Computed values

According to r2SCAN, the Ni 2p core level of MgNi2Bi4 in Cmcm (reference: NiAl, in space group 221) has a binding energy EB (EF = 0) of 852.50 eV, a chemical shift of the core level of -0.30 eV, a core-level shift excluding final-state screening of -0.21 eV and a screening contribution to ΔEB of -0.09 eV.

At the r2SCAN level, the Si(2p) photoemission peak of Ni3CoSi8 in Pm-3m (reference: silicon, in space group 227) shows a binding energy EB (EF = 0) of 99.89 eV, a chemical shift of the core level of 1.10 eV, a core-level shift excluding final-state screening of 1.51 eV and a screening contribution to ΔEB of -0.41 eV.

At the r2SCAN level, the Zn(2p) photoemission peak of Zn20Cu2Zr in Fd-3m (reference: zinc, in space group 194) shows a binding energy EB (EF = 0) of 1021.78 eV, a chemical shift of the core level of -0.02 eV, a core-level shift excluding final-state screening of -0.01 eV and a screening contribution to ΔEB of -0.01 eV.

According to r2SCAN, the Al(2p) photoemission peak of BiAlTi6 in Amm2 (reference: aluminium, in space group 225) has a binding energy EB (EF = 0) of 71.44 eV, a chemical shift of the core level of -1.26 eV, a core-level shift excluding final-state screening of -1.46 eV and a screening contribution to ΔEB of 0.20 eV.

At the r2SCAN level, the Fe 2p core level of FeAl6 in Cmcm (reference: LaFePO, in space group 129) shows a binding energy EB (EF = 0) of 707.06 eV, a chemical shift of the core level of 0.26 eV, a core-level shift excluding final-state screening of 0.18 eV and a screening contribution to ΔEB of 0.08 eV.